crystal  symmetry  functional  electron phonon coupling lambda (carriers by spin, minority)  transport electron phonon coupling (carriers by spin, minority)
L12 Fe₃Ga  Pm-3m  DFT (PBEsol)  0.25  0.28